DFT results

Formula  Symmetry  Theory  Remark  Result
LaMgZn  P-62m  r²SCAN  -  hull distance 0.0 meV atom⁻¹; cohesive energy 2.66 eV/atom; DOS at the Fermi level 0.85 per eV per atom; unrenormalized Sommerfeld coefficient γ_0 6.00 mJ/(mol K²); mass density 5.01 g/cc
Ge6Ir7Zr4  Im-3m  r²SCAN  -  hull distance 0.0 meV atom⁻¹; cohesive energy 6.48 eV/atom; DOS at the Fermi level 0.20 per eV per atom; unrenormalized Sommerfeld coefficient γ_0 8.2 mJ/(mol K²); mass density 13 g/cc; E_form (SOC) -0.821 eV/atom
CuTe5Y3  Cmcm  r2SCAN, quasi-harmonic to first order, at constant pressure, with the electrons' part, if any  -  constant-pressure heat capacity C_p at room temperature computed with the r2SCAN functional 221.4 J/(mol K)
TiNb2V  F-43m  PBEsol+DMFT  -  Sommerfeld parameter γ 29.260 mJ/(mol K²)
Ba4SiZn3  Pmm2  r²SCAN  -  hull distance 52 meV atom⁻¹; cohesive energy 2.40 eV/atom; DOS at the Fermi level 0.69 per eV per atom; unrenormalized Sommerfeld coefficient γ_0 12.96 mJ/(mol K²); mass density 4.75 g/cc
GaMg14Sn  P4/mmm  r²SCAN  -  hull distance 44 meV atom⁻¹; cohesive energy 1.91 eV/atom; DOS at the Fermi level 0.34 per eV per atom; unrenormalized Sommerfeld coefficient γ_0 12.8 mJ/(mol K²); mass density 2.50 g/cc; E_form (SOC) -0.035 eV/atom
IrPd2Zr3  Cmmm  r²SCAN  -  hull distance 85 meV atom⁻¹; cohesive energy 6.12 eV/atom; DOS at the Fermi level 0.91 per eV per atom; unrenormalized Sommerfeld coefficient γ_0 12.84 mJ/(mol K²); mass density 10.22 g/cc; E_form (SOC) -0.717 eV/atom
CCe4O3  R-3m  r²SCAN  -  hull distance 37 meV atom⁻¹; cohesive energy 6.43 eV/atom; DOS at the Fermi level 0.65 per eV per atom; unrenormalized Sommerfeld coefficient γ_0 12.32 mJ/(mol K²); mass density 7.88 g/cc
Au8Al3:Ni (13 Ni_Au per 32 Au sites)  -  r²SCAN  it fails the test of stability  relative volume of formation -3.44 %; enthalpy of formation -0.301 eV/atom; formation energy relative to competing phases 0.074 eV/atom
MgTiRh  P4/nmm  r²SCAN  -  hull distance 0.0 meV atom⁻¹; cohesive energy 4.55 eV/atom; DOS at the Fermi level 0.50 per eV per atom; unrenormalized Sommerfeld coefficient γ_0 3.54 mJ/(mol K²); mass density 5.97 g/cc
BaCo8P4  I4/m  r²SCAN  -  hull distance 78 meV atom⁻¹; cohesive energy 4.57 eV/atom; DOS at the Fermi level 0.63 per eV per atom; unrenormalized Sommerfeld coefficient γ_0 19.4 mJ/(mol K²); mass density 7.08 g/cc
BaGa4Sn12  Im-3  r²SCAN  -  hull distance 120 meV atom⁻¹; cohesive energy 3.12 eV/atom; DOS at the Fermi level 0.47 per eV per atom; unrenormalized Sommerfeld coefficient γ_0 18.9 mJ/(mol K²); mass density 6.50 g/cc; E_form (SOC) -0.028 eV/atom